Ga3Na4Ge3O12Cl in P-43n, #218, calculated at 600 K; DFT (r2SCAN); cubic anharmonicity of the forces at classical thermal amplitudes as a percentage of the harmonic term 24; percentage contribution of four-phonon processes to the scattering of heat-carrying phonons 22; percentage contribution of tunneling to thermal conductivity 26
ZnLuKS3 in Cmcm, #63; DFT (r2SCAN); DOS-weighted average of E − E_VBM over occupied Zn 3d states -6.23 eV; number of electrons in occupied 3p states per S atom 5.0; DOS-weighted average of E − E_VBM over occupied S 3p states -1.88 eV
InZr3B in Pm-3m, #221; DFT (r2SCAN); number of electrons in occupied 4d states per Zr atom 2.9; EF-referenced center of mass of the occupied Zr 4d partial DOS -1.99 eV; number of electrons in occupied 5s states per In atom 1.2; EF-referenced center of mass of the occupied In 5s partial DOS -5.94 eV; number of electrons in occupied 5p states per In atom 2.6; EF-referenced center of mass of the occupied In 5p partial DOS -1.98 eV
K2ClBr in P4/mmm, #123; DFT (PBEsol); lowest Γ-point phonon frequency excluding acoustic modes (imaginary reported as negative) 48.02 cm-1; ε∞ (isotropic average) 2.497; directionally averaged long-wavelength refractive index 1.580; signed birefringence (nε − nω) -0.002
Mn2Rb3Br2Cl5 in I4/mmm, #139; r2SCAN+U+rVV10; root-mean-square displacement of Rb along one axis at 0 K 0.056 Å; root-mean-square displacement of Mn along one axis at 0 K 0.050 Å; root-mean-square displacement of Br along one axis at 0 K 0.056 Å; root-mean-square displacement of Cl along one axis at 0 K 0.064 Å
SnNi2La2SiN2 in P4mm, #99; DFT (r2SCAN); enthalpy of formation -1.0 eV atom⁻¹
RuMo in R-3m, #166; r2SCAN+SOC; electronic density of states near the Fermi level (within about 0.2 eV) 0.972 states/eV per atom
Al4CdSb4S in R3m, #160; r2SCAN+rVV10; DOS-weighted average of E − E_VBM over occupied Sb 5p states -2.50 eV; number of electrons in occupied 3p states per S atom 5.0; DOS-weighted average of E − E_VBM over occupied S 3p states -3.72 eV